DFT-r2SCAN predicts that VFe [Pm-3m] has an electrons per atom (filled shells, V 3d) of 3.9, a band centre from the Fermi level (filled shells, V 3d) of -2.40 eV, an electrons per atom (filled shells, Fe 3d) of 6.7 and a band centre from the Fermi level (filled shells, Fe 3d) of -3.09 eV.
DFT-r2SCAN predicts that Rb₂PuO₅ [P4/mmm] has an electrons per atom (filled shells, O 2p) of 4.5 and a band centre from the Fermi level (filled shells, O 2p) of -2.43 eV.
DFT-r2SCAN predicts that Sr₂Mg₃Pd₄ [Cmce] has an electrons per atom (filled shells, Pd 4d) of 9.7 and a band centre from the Fermi level (filled shells, Pd 4d) of -2.90 eV.
r2SCAN+rVV10 gives Pb₃O₂(OH)Cl [Pmc2₁] an electrons per atom (filled shells, H 1s) of 0.3, a band centre from the valence band top (filled shells, H 1s) of -5.83 eV, an electrons per atom (filled shells, Cl 3p) of 5.5 and a band centre from the valence band top (filled shells, Cl 3p) of -1.96 eV.
DFT-r2SCAN predicts that ZrNiRhIr [Pmmm] has an electrons per atom (filled shells, Ir 5d) of 8.0 and a band centre from the Fermi level (filled shells, Ir 5d) of -2.88 eV.
DFT-r2SCAN gives MnPdCuAu [I4̄m2] an electrons per atom (filled shells, Au 5d) of 9.7 and a band centre from the Fermi level (filled shells, Au 5d) of -5.45 eV.
r2SCAN+rVV10 gives Ba₆RhP₂I₃ [C2/m] an electrons per atom (filled shells, I 5p) of 5.7 and a band centre from the valence band top (filled shells, I 5p) of -3.37 eV.
DFT-r2SCAN predicts that Cu₄CdZnSn₂S₈ [P4̄2m] has an electrons per atom (filled shells, Cu 3d) of 9.8, a band centre from the valence band top (filled shells, Cu 3d) of -1.83 eV, an electrons per atom (filled shells, Cd 4d) of 10, a band centre from the valence band top (filled shells, Cd 4d) of -8.96 eV, an electrons per atom (filled shells, Zn 3d) of 10 and a band centre from the valence band top (filled shells, Zn 3d) of -7.40 eV.
r2SCAN+rVV10 predicts that Cs6AuH2Br3 [C2/m] has an electrons per atom (filled shells, Cs 5p) of 6.0, a band centre from the valence band top (filled shells, Cs 5p) of -8.01 eV, an electrons per atom (filled shells, Au 5d) of 10, a band centre from the valence band top (filled shells, Au 5d) of -1.88 eV, an electrons per atom (filled shells, H 1s) of 1.6 and a band centre from the valence band top (filled shells, H 1s) of -0.07 eV.
r2SCAN+rVV10 gives C₁₀H₁₆Li₄N₂O₁₀ [P1̄] an electrons per atom (filled shells, C 2p) of 2.4, a band centre from the valence band top (filled shells, C 2p) of -5.52 eV, an electrons per atom (filled shells, O 2p) of 4.9, a band centre from the valence band top (filled shells, O 2p) of -3.50 eV, an electrons per atom (filled shells, N 2p) of 3.4 and a band centre from the valence band top (filled shells, N 2p) of -3.68 eV.
r2SCAN+U predicts that YAm₃Ti₄O₁₂ [P1] has an electrons per atom (filled shells, Y 4d) of 1.1, a band centre from the Fermi level (filled shells, Y 4d) of -5.98 eV, an electrons per atom (filled shells, Am 6d) of 1.0, a band centre from the Fermi level (filled shells, Am 6d) of -5.89 eV, an electrons per atom (filled shells, Am 5f) of 6.6 and a band centre from the Fermi level (filled shells, Am 5f) of -0.42 eV.
r2SCAN+rVV10 gives C₁₅H₁₃IN₂OS [P1̄] an electrons per atom (filled shells, C 2p) of 2.7, a band centre from the valence band top (filled shells, C 2p) of -5.12 eV, an electrons per atom (filled shells, H 1s) of 0.7, a band centre from the valence band top (filled shells, H 1s) of -6.09 eV, an electrons per atom (filled shells, O 2p) of 4.6 and a band centre from the valence band top (filled shells, O 2p) of -4.08 eV.